Calculated properties

* PmErIn2Te4 (P2/m): r2SCAN+rVV10 (remark: 4f levels left out) energy above hull 33 meV/atom, states at Fermi level 0.03 per eV per atom, unenhanced Sommerfeld coefficient 0.48 mJ/(mol K²), density 6.51 g/cm³, formation energy with spin-orbit coupling -1.118 eV/atom